crystal, space group, case, theory, remark, result, measured
KH (potassium hydride), Fm-3m, -, PBE, -, mean electronic relative permittivity 2.724; long-wavelength refractive index (mean over directions) 1.650; birefringence (extraordinary less ordinary index) 0.000, "refractive index = 1.453 (cubic, at 589 nm)"
SbPS4 (antimony thiophosphate), I-4, -, PBEsol, doubtful, mean electronic relative permittivity 12.58; long-wavelength refractive index (mean over directions) 3.547, -
HgMgS2, R3m, -, PBEsol, doubtful, mean electronic relative permittivity 6.919; long-wavelength refractive index (mean over directions) 2.630, -
BSb (boron antimonide), F-43m, -, PBEsol, -, mean electronic relative permittivity 11.28; long-wavelength refractive index (mean over directions) 3.358; birefringence (extraordinary less ordinary index) 0.000, -
TiSiO4, Cmmm, +2.4% uniaxial strain along [100], PBE, doubtful, mean electronic relative permittivity 5.782, -
zinc-blende cadmium(II) telluride, -, -, PBEsol, doubtful, mean electronic relative permittivity 9.679; long-wavelength refractive index (mean over directions) 3.111, "electronic permittivity = 7.18 (zincblende), refractive index = 2.7 (at 3000 nm)"